DFT results

YMgAg (space group P-62m) was studied in DFT (r2SCAN), where its r2SCAN resistivity of a square wire of width 8 nm at 300 K, including any spin-orbit correction equals 28.0 uOhm cm, its electron Drude lifetime τ_D at T = 300 K from r2SCAN, with spin–orbit correction if any equals 9.7 fs, its ρ_ph(77 K) from Ziman's resistivity formula equals 6.59 uOhm cm, its ħω_p (r2SCAN, incl. any SOC correction) equals 3.85 eV, its phonon-limited TCR at 300 K (r2SCAN, including any SOC correction) equals 0.350 % per K and its r2SCAN electrical resistivity anisotropy ratio (max/min, including any SOC correction) equals 1.97.

HNV₂ (space group R3̄m, No. 166) (spin-orbit: if heavy) was studied in DFT (r2SCAN), where its r2SCAN resistivity of a square wire of width 8 nm at 300 K, including any spin-orbit correction equals 29.9 uOhm cm.

Sc₃Se₂Si (space group Immm, No. 71) (spin-orbit: if heavy) was studied in DFT (r2SCAN), where its r2SCAN resistivity of a square wire of width 8 nm at 300 K, including any spin-orbit correction equals 28.7 uOhm cm.